Computed values

r²SCAN gives MnFe2B4 [Immm] a magnetic moment of 0.00 μB/formula unit.

PBE gives half-Heusler TiIrAs [F-43m, no. 216] a total spin moment of 0.00 μB/formula unit.

r²SCAN predicts that orthorhombic Cu₂₄Al₇Sb [Amm2, no. 38] has a magnetic moment of 0.00 μB per formula unit.

LDA predicts that tetragonal Hf₄WMn₅ [P4/mmm, no. 123] has a magnetic moment of 0.00 μB/formula unit.

optB86b-vdW predicts that monoclinic K₃GdF₆ [P2₁/c, no. 14] has a net magnetic moment of 7.0 μB per formula unit.

r²SCAN predicts that hexagonal K₃LuMn₂O₇ [P6₃/mmc, no. 194] (remark: another spin order may be lower) has a net moment per formula unit of 6.01 μB.

r2SCAN+rVV10 predicts that dioptase (CuSiO₃·H₂O) (remark: in its own antiferromagnetic order) has a net magnetic moment of 0.00 μB/formula unit.

PBEsol predicts that monoclinic gadolinium niobate (GdNbO₄) [P2/c, no. 13] (remark: other calculations of this phase find no net moment) has a total magnetization of 7.00 μB per formula unit.

WC predicts that cubic RuCo₂Ga [Fm-3m, no. 225] has a total magnetization of 4.20 μB per formula unit.

HSE06 predicts that tetragonal RbCoF₄ [P4/mbm, no. 127] has a net moment of 0.00 μB/formula unit.

PBE gives hexagonal CrFeAs [P-62m, no. 189] (remark: not the ground state) a total spin moment of 2.11 μB per formula unit.

PBE predicts that Hf3Pt [Pm-3n] has a total spin moment of 0.00 μB per formula unit.

r2SCAN+U gives tetragonal AlTiSbO₆ [P4₂nm, no. 102] a magnetic moment of 0.00 μB per formula unit.

r²SCAN gives orthorhombic cadmium silicon phosphide (CdSiP₂) [Pna2₁, no. 33] a total magnetic moment per formula unit of 0.00 μB.

rVV10 gives orthorhombic Ba₄Ru₃O₁₀ [Cmce, no. 64] (remark: in its own antiferromagnetic order) a M_tot per f.u. of 0.00 Bohr magnetons.

r2SCAN+rVV10 predicts that Er3O3SeCl [R-3m] (remark: 4f moments left out) has a total spin moment of 0.00 μB/formula unit.